Calculated properties

BLYP gives LuAu₄In (No. 65) a formation energy of -0.5 eV per atom. r²SCAN+rVV10 gives FeTaTe4 (C2/m) an E_exf of 23.6 meV/Å², an E_exfol/atom of 91 meV/atom, a monolayer WF of 4.68 eV, a layer thickness between outermost atomic planes of 3.99 angstrom and a bulk interlayer spacing of 6.67 angstrom. r2SCAN meta-GGA gives the (113) surface of SrIr2GaSi (P4/nmm) a surface energy γ of 1.4 J/m2. r²SCAN+rVV10 gives Sr₂ZrTe₄ (No. 55) an electron DOS mass mde of 1.2 m0, an effective density of states in the conduction band at 300 K of 3.2e+19 cm⁻³, an energy separation between the two lowest conduction bands of 0.00 eV, an effective hole mass of 0.48 m0, an effective hole mass for density of states calculations of 0.46 m0 and an effective valence band density of states (300 K) of 7.8e+18 cm⁻³. r²SCAN+U+rVV10 predicts that K2Mn3Br2Cl6 (R-3m) has an avg. spin mag. moment per Mn (own + induced) of 5 μ_B. r2SCAN meta-GGA predicts that ordered Hf₀.₅Ti₀.₅B₂ (No. 191) (remark: metallic, and in good metals electrons carry most of the heat) has a Wiedemann–Franz electronic thermal conductivity at 300 K of 120 W/(m K), a B/G of 0.99, a longitudinal wave speed cL of 8.62 km/s, a transverse speed of sound of 5.65 km/s, an average sound speed v_avg of 6.19 km/s, a ΘD of 880 K and a minimum lattice contribution to the thermal conductivity of 2.5 W/(m K). r²SCAN+rVV10 with HSE06 band edges predicts that La₃TaO₇ (110) [Cmcm] on a PbI₂ (0001) [P6₃mc] [4H polytype] substrate has a valence band offset ΔEv (positive if lower in the substrate) of -0.149 eV and a conduction band offset ΔEc (positive if lower in the substrate) of 2.58 eV. r2SCAN meta-GGA predicts that the (0001) surface of Ta₂SnC (No. 194) has an electron work function of 4.9 eV. r²SCAN+rVV10 gives beta-gallium(II) sulfide an energy above the ground-state hull of 0.0 meV/atom, a crystal binding energy relative to isolated atoms of 3.83 eV per atom and a mass density of 3.93 g/cc. Measurements on GaS (P63/mmc) find a density of 3.75 g/cm³ (hexagonal). r²SCAN shifted to the HSE06 gap gives K₃PmSm₂O₆ (No. 12) a long-wavelength index of refraction of 1.83, a high-frequency dielectric constant ε∞ of 3.35, a real refractive index (589 nm) of 1.86, a zero-frequency electronic birefringence Δn(0) of 0.087, a birefringence Δn at 589 nm of 0.095 and a V-number of 38. r²SCAN + SOC gives holes in the valence band of La₃SnO₆ (No. 148) (remark: The holes are so heavy that they may hop rather than move in bands, which the calculation assumes) a thermopower S with 1e+18 carriers/cm³ at 600 K of 750 uV/K, a thermopower S with 1e+19 carriers/cm³ at 600 K of 551 uV/K, a thermopower S with 1e+20 carriers/cm³ at 600 K of 352 uV/K and a thermopower S with 1e+21 carriers/cm³ at 600 K of 141 uV/K. PET-MAD-S 1.6 (machine-learned potential) predicts that HfTiV₃Mo₂ (No. 12) has an average volume per atom of 16 Å³/atom. r2SCAN meta-GGA gives Gd₂Co₇B₃ (No. 191) an energy above the ground-state hull of 38 meV/atom, a crystal binding energy relative to isolated atoms of 5.26 eV per atom and a mass density of 9.04 g/cc. r2SCAN meta-GGA predicts that cubic Laves phase TiCr₂ has a maximum phonon energy of 51 meV. r2SCAN meta-GGA gives SrV₂O₄Se₂ (No. 4) a calculated E_gap of 0.0 eV. r²SCAN+rVV10 gives the (100) surface of MnAu₈ (No. 139) a surface energy γ of 1.4 J/m2.